Calculated properties

Q: What does r2SCAN give for Sc5Mg4Cu (P4/mmm)?
A: The CIE 1976 lightness is 78, the color coordinate a* is 0.00, the b* coordinate in CIELAB colour space is 0.00 and the colour coordinate C* (CIELAB) is 0.00.